K3LaGe2O7 [P6_3/mmc, no. 194] was studied in r2SCAN meta-GGA, where its density of states effective mass for electrons equals 0.56 m_e, its NC (300 K) equals 1.1e+19 cm⁻³, its energy separation to the next conduction band equals 0.42 eV, its hole effective mass mp* equals 3.3 m_e, its effective hole mass for density of states calculations equals 4.8 m_e and its effective density of states in the valence band at 300 K equals 2.7e+20 cm⁻³.
Within r2SCAN meta-GGA, SrCeTcN4 [P2_1/m, no. 11] is found to have a density of states effective mass for electrons of 2.6 m_e, a NC (300 K) of 1.1e+20 cm⁻³, an energy separation to the next conduction band of the same spin of 0.18 eV, a hole effective mass mp* of 13 m_e, an effective hole mass for density of states calculations of 9.0 m_e and an effective density of states in the valence band at 300 K of 6.8e+20 cm⁻³.
Within r2SCAN meta-GGA, Cs3O(NO2) [I4cm] is found to have a density of states effective mass for electrons of 16 m_e, a NC (300 K) of 1.6e+21 cm⁻³, an energy separation to the next conduction band of 0.00 eV, a hole effective mass mp* of 1.4 m_e, an effective hole mass for density of states calculations of 5.4 m_e and an effective density of states in the valence band at 300 K of 3.2e+20 cm⁻³.
Within r2SCAN meta-GGA, CsGaF4 [P4/mmm, no. 123] is found to have a density of states effective mass for electrons of 0.53 m_e, a NC (300 K) of 9.6e+18 cm⁻³, an energy separation to the next conduction band of 2.02 eV, a hole effective mass mp* of 3.6 m_e, an effective hole mass for density of states calculations of 5.5 m_e and an effective density of states in the valence band at 300 K of 3.2e+20 cm⁻³.